CIPS (CIPS)
functional: r²SCAN
unit cell volume: 880.4 Å³
number of atoms in the cell: 40

anatase hafnium oxide
functional: SevenNet-0 (machine-learned potential)
unit-cell volume: 170.8 Å³
number of formula units Z: 4

Al<sub>2</sub>CuNi (space group No. 44)
functional: GGA-PBEsol
volume of the unit cell (Z = 2): 101.5 Å³

ZnCl<sub>2</sub> (zinc chloride) (space group No. 33)
functional: PET-OMat-S+D3(BJ) (machine-learned potential)
cell volume V (12 atoms): 296.9 Å³

Nb<sub>3</sub>TaK<sub>4</sub>N<sub>8</sub> (space group No. 81)
functional: GGA-PBEsol
unit cell volume: 289.2 Å³
number of atoms in the cell: 16
volume per atom: 18.07 Å³

Bi<sub>3</sub>NiY<sub>3</sub> (space group No. 119)
functional: r²SCAN
unit cell volume (14 atoms): 389.8 Å³

AlInSc<sub>2</sub>N<sub>4</sub> (space group No. 166)
functional: PET-OMAD-S (machine-learned potential)
unit-cell volume (hexagonal axes): 259.0 Å³
number of atoms in the cell: 24
volume per atom: 10.79 Å³

Ga<sub>2</sub>Se<sub>2</sub>S (space group No. 1)
functional: PET-MAD-S 1.6+D3(BJ) (machine-learned potential)
unit-cell volume: 233.7 Å³
number of atoms in the cell: 10
volume per atom: 23.37 Å³

Al<sub>3</sub>RuY<sub>3</sub>Si<sub>2</sub> (space group No. 189)
functional: r²SCAN
unit cell volume: 174.8 Å³
number of formula units Z: 1

Y2PbSnO6 (space group R32)
functional: MACE-MPA-0+D3(BJ) (machine-learned potential)
cell volume (hexagonal axes): 462.9 Å³
number of atoms in the cell: 30
volume per atom: 15.43 Å³

In2NbO5 (space group P21/c)
functional: r²SCAN
volume of the unit cell (32 atoms): 448.6 Å³

AgPd<sub>3</sub>Sc<sub>2</sub> (space group No. 99)
functional: rMS-RPBEl
volume of the unit cell: 104.6 Å³
number of formula units Z: 1
volume per atom: 17.43 Å³

BiWNb<sub>6</sub> (space group No. 210)
functional: r²SCAN
volume of the conventional unit cell: 1189 Å³
number of formula units Z: 8

GaGdO<sub>2</sub> (space group No. 26)
functional: r²SCAN
unit cell volume (72 atoms): 1087 Å³

BiAs<sub>7</sub>Se<sub>12</sub> (space group No. 6)
functional: GGA-PBEsol
conventional cell volume (20 atoms): 485.8 Å³

NbTiSb (space group No. 129)
functional: PET-OMat-S (machine-learned potential)
volume of the unit cell: 113.2 Å³
number of atoms in the cell: 6
volume per atom: 18.86 Å³

C<sub>4</sub>Si (space group No. 160)
functional: MEAM (force field)
cell volume V (hexagonal axes): 205.2 Å³
number of formula units Z: 6

PbY<sub>4</sub>PTe<sub>2</sub> (space group No. 74)
functional: r²SCAN
unit cell volume (Z = 4): 907.1 Å³

Ga<sub>2</sub>In<sub>2</sub>PAs<sub>3</sub> (space group No. 160)
functional: GGA-PBEsol
cell volume V (hexagonal axes): 593.3 Å³
number of atoms in the cell: 24

VHfCo<sub>4</sub>Si<sub>4</sub> (space group No. 65)
functional: GGA-PBE
cell volume: 259.4 Å³
number of atoms in the cell: 20

Hf<sub>2</sub>Te<sub>3</sub> (space group No. 11)
functional: r2SCAN+rVV10
cell volume V (Z = 2): 278.2 Å³
volume per atom: 27.82 Å³

Co2NiCu2 (space group Immm)
functional: EAM (force field)
volume of the conventional unit cell (10 atoms): 113.4 Å³

Sc8P2TeSeS4 (space group C2/m, #12)
functional: PET-MAD-S 1.6 (machine-learned potential)
unit-cell volume: 619.3 Å³
number of formula units Z: 2

Al<sub>3</sub>Ga<sub>2</sub>P<sub>3</sub>Sb<sub>2</sub> (space group No. 44)
functional: mBEEF
unit cell volume: 472.1 Å³
number of formula units Z: 2
volume per atom: 23.60 Å³

NaScF<sub>4</sub> (space group No. 123)
functional: r²SCAN
cell volume V (6 atoms): 68.85 Å³

KTi9NbGa26O5 (space group I4mm)
functional: r²SCAN
volume of the unit cell: 1246 Å³
number of atoms in the cell: 84

AuCuSn2 (space group P-3m1)
functional: GGA-PBEsol
unit cell volume (Z = 1): 81.14 Å³
volume per atom: 20.28 Å³

MgSe (magnesium selenide) (space group No. 215)
functional: r²SCAN
cell volume: 231.6 Å³
number of formula units Z: 4

GaI<sub>2</sub> (gallium diiodide) (space group No. 12)
functional: r2SCAN+D3(BJ)
remark: doubtful: it relaxed to a cell whose proportions differ from the given one's by over 8%
volume of the conventional unit cell: 501.0 Å³
number of formula units Z: 4

AgCuCl<sub>8</sub> (space group No. 5)
functional: vdW-DF-cx
conventional cell volume (Z = 2): 564.3 Å³

YLuRbSbO<sub>6</sub> (space group No. 5)
functional: r²SCAN
unit-cell volume: 1966 Å³
number of atoms in the cell: 120

Zr<sub>2</sub>P<sub>4</sub>O<sub>13</sub>S (space group No. 5)
functional: r2SCAN+rVV10
cell volume: 1186 Å³
number of formula units Z: 4